Simulation summary

Calculations on Rh$_{2}$RuZr$_{3}$ (P-3m1, No. 164) with DFT-HSE06 yield a D(E) averaged from about 0.4 eV below to about 0.4 eV above E$_{F}$ of 0.700 states/eV per atom.
With DFT-PBEsol, we obtain for Ge$_{2}$Hf (Cmcm, No. 63) (+2% uniaxial strain along [001], other dimensions held) a D(E) averaged from about 0.2 eV below to about 0.2 eV above E$_{F}$ of 0.269 states/eV per atom, a strain-induced change in total energy of 4.641 meV atom⁻¹ and a uniaxial stress (tension positive) of 4.227 GPa.
With r²SCAN with HSE06 band edges, we obtain for a Ta$_{3}$W electrode on a-ZrO$_{2}$ (remark: a learned potential made the glass; doubtful) a hole Schottky barrier of 3.998 eV.
Calculations on CaNbO$_{6}$W (Pc, No. 7) with r²SCAN+U yield a m$_{e}$* of 3.00 m₀.
Calculations on Ba$_{4}$Bi$_{8}$Pd (Pmm2, No. 25) with r²SCAN+rVV10 yield a bismuth 6p occupation number per atom of 3.7 and a centre of gravity of the occupied Bi 6p states with respect to the Fermi energy of -2.25 eV.
With SevenNet-0 (machine-learned potential), we obtain for Ge$_{6}$Si$_{3}$Sn (Cm, No. 8) (+2.25% shear strain between [010] and [100]) a frequency of the lowest Γ-point optical mode (negative values denote imaginary frequencies) of 58.92 cm^-1.
With r²SCAN+rVV10, we obtain for Rb$_{2}$P$_{3}$ (111) on InN (11-20) a work of separation (WoS) of 0.58 J/m2, a shortest interfacial contact distance of 2.75 Å and an interface dipole barrier of -2.01 eV.
Calculations on BCaN$_{3}$Sr$_{2}$ (P4/mmm, No. 123) with HSE06+SOC yield a Seebeck coefficient α at 900 K without doping of -405 uV/K.
Calculations on electrons in Ba3Ta2S8 (P2/m) with r²SCAN+SOC (remark: The undoped crystal's own electrons and holes change the coefficient by 10 μV/K or more up to 10¹⁸ per cm³ at 900 K, and the second set's often at heavier doping and lower temperature too. Those values hang on the gap, and on giving electrons and holes the same relaxation time. r2SCAN usually makes a gap too narrow. HSE06 gives these bands a gap of 1.36 eV) yield a maximum power factor divided by relaxation time at 300 K of 2.8 ×10¹⁰ W/(m K² s), a maximum power factor divided by relaxation time at 600 K of 6.5 ×10¹⁰ W/(m K² s) and a maximum power factor divided by relaxation time at 900 K of 8.9 ×10¹⁰ W/(m K² s).
With r²SCAN+SOC, we obtain for BaSn$_{2}$Sr$_{3}$ (Pmc2$_{1}$, No. 26) (remark: The undoped crystal's own electrons and holes change the coefficient by 10 μV/K or more up to 10¹⁹ per cm³ at 600 K and up to 10²⁰ at 900 K, and the second set's often at heavier doping and lower temperature too. Those values, of which some even have their sign reversed, hang on the gap, and on giving electrons and holes the same relaxation time. r2SCAN usually makes a gap too narrow) a carrier concentration n = p in the undoped material at 300 K of 2.1e+15 cm⁻³, a carrier concentration n = p in the undoped material at 600 K of 5.5e+17 cm⁻³ and a carrier concentration n = p in the undoped material at 900 K of 5.9e+18 cm⁻³.
With DFT-r2SCAN, we obtain for IrK$_{2}$O$_{12}$Te$_{3}$ (C2/m, No. 12) a distance to the convex hull of 0.0 meV atom⁻¹, an E$_{coh}$ of 4.01 eV/atom, a density of 5.46 g/cm³ and a ΔH$_{f}$ (incl. SOC) of -1.243 eV/atom.
With DFT-r2SCAN, we obtain for BiO$_{6}$OsSr (P-31c, No. 163) a net spin moment of 0.11 μB/atom.